First-principles data

r²SCAN predicts that Ge1 W2 (P1̄, #2) has a unit cell volume (Z = 24) of 1302 Å³. r²SCAN predicts that S4 Sr1 Y2 (Fd3̄m, #227) has a unit cell volume (56 atoms) of 1595 Å³. PET-OMat-S+D3(BJ) (machine-learned potential) predicts that Ag1 Al1 Cd1 Te3 (Cm, #8) has a unit cell volume of 379.2 Å³, a number of atoms in the cell of 12 and a volume per atom of 31.60 Å³. r²SCAN predicts that double perovskite Ba₂YSbO₆ has a unit cell volume (40 atoms) of 599.9 Å³.